Computed values

Compound	Symmetry	Case	Theory	Result
Al2CaO4	P21, monoclinic	-	the Bethe-Salpeter equation (on r2SCAN's bands)	binding energy of the lowest singlet exciton by the Bethe-Salpeter equation 0.788 eV; separation of the lowest singlet from the first that isn't dark 0.000 meV; height of the lowest singlet exciton above the lowest triplet 120.9 meV
A-type Dy2O3	-	-	the Bethe-Salpeter equation (on r2SCAN's bands)	binding energy of the lowest singlet exciton by the Bethe-Salpeter equation 0.581 eV; height of the lowest singlet exciton above the lowest triplet 228.8 meV; best-polarised oscillator strength of the first bright exciton 1.66 per nm³; total oscillator strength of the first bright exciton 0.55 per nm³; separation of the lowest singlet from the first that isn't dark 42 meV; height of the first bright exciton above the lowest singlet 42 meV
Mg2Ge3O8	C2/m, monoclinic	gap: HSE06	the Bethe-Salpeter equation (on r2SCAN's bands)	binding energy of the lowest singlet exciton by the Bethe-Salpeter equation 0.479 eV; height of the first bright exciton above the lowest singlet 27 meV; separation of the lowest singlet from the first that isn't dark 27 meV; total oscillator strength of the first bright exciton 0.91 per nm³; best-polarised oscillator strength of the first bright exciton 2.7 per nm³; height of the lowest singlet exciton above the lowest triplet 101.8 meV
TlNa3F6	R3, rhombohedral	gap: G0W0	the Bethe-Salpeter equation (on r2SCAN's bands)	binding energy of the lowest singlet exciton by the Bethe-Salpeter equation 2.104 eV; height of the first bright exciton above the lowest singlet 280 meV; separation of the lowest singlet from the first that isn't dark 0.000 meV; total oscillator strength of the first bright exciton 0.46 per nm³; best-polarised oscillator strength of the first bright exciton 1.4 per nm³; height of the lowest singlet exciton above the lowest triplet 1113.0 meV